Task: estimate the r²SCAN result for ScZrMo4 (F-43m).
Answer: plasma frequency 4.90 eV, rms Fermi velocity 4.59 ×10⁵ m/s and resistivity times mean free path 10.8 ×10⁻¹⁶ Ω m²

Q: What does r²SCAN give for Rb2Al(IO3)6 (R-3)?
A: The plasma frequency is 0.51 eV, the rms Fermi velocity is 0.72 ×10⁵ m/s, the resistivity times mean free path is 158 ×10⁻¹⁶ Ω m², the lowest plasma frequency is 0.38 eV, the highest plasma frequency is 0.56 eV and the resistivity times mean free path along best axis is 139 ×10⁻¹⁶ Ω m².

Task: estimate the r2SCAN+rVV10 result for PtVTe2 (P21/c).
Answer: plasma frequency 0.89 eV, rms Fermi velocity 1.46 ×10⁵ m/s, resistivity times mean free path 98.3 ×10⁻¹⁶ Ω m², lowest plasma frequency 0.71 eV, highest plasma frequency 0.99 eV and resistivity times mean free path along best axis 80.0 ×10⁻¹⁶ Ω m²

Q: What does r²SCAN give for Ru2TaSn (I4/mmm)?
A: The plasma frequency is 3.39 eV, the rms Fermi velocity is 4.37 ×10⁵ m/s, the resistivity times mean free path is 19.1 ×10⁻¹⁶ Ω m², the lowest plasma frequency is 1.98 eV, the highest plasma frequency is 3.90 eV and the resistivity times mean free path along best axis is 14.4 ×10⁻¹⁶ Ω m².

Q: What does r²SCAN give for Ni3Zn2In (P4/mmm)?
A: The plasma frequency is 5.73 eV, the rms Fermi velocity is 5.33 ×10⁵ m/s, the resistivity times mean free path is 8.65 ×10⁻¹⁶ Ω m², the lowest plasma frequency is 5.64 eV, the highest plasma frequency is 5.89 eV and the resistivity times mean free path along best axis is 8.11 ×10⁻¹⁶ Ω m².

Q: What does r²SCAN give for Sr2Pt4Al5 (Fmmm)?
A: The plasma frequency is 3.38 eV, the rms Fermi velocity is 5.17 ×10⁵ m/s, the resistivity times mean free path is 24.5 ×10⁻¹⁶ Ω m², the lowest plasma frequency is 2.86 eV, the highest plasma frequency is 3.80 eV and the resistivity times mean free path along best axis is 19.6 ×10⁻¹⁶ Ω m².

Task: estimate the r²SCAN result for Rh3Zn2Si2 (R-3m).
Answer: plasma frequency 5.62 eV, rms Fermi velocity 6.15 ×10⁵ m/s, resistivity times mean free path 10.9 ×10⁻¹⁶ Ω m², lowest plasma frequency 4.43 eV, highest plasma frequency 6.13 eV and resistivity times mean free path along best axis 8.87 ×10⁻¹⁶ Ω m²

Q: What does r²SCAN give for NdNiC2 (Amm2)?
A: The plasma frequency is 3.16 eV, the rms Fermi velocity is 3.60 ×10⁵ m/s, the resistivity times mean free path is 19.0 ×10⁻¹⁶ Ω m², the lowest plasma frequency is 2.31 eV, the highest plasma frequency is 4.17 eV and the resistivity times mean free path along best axis is 11.1 ×10⁻¹⁶ Ω m².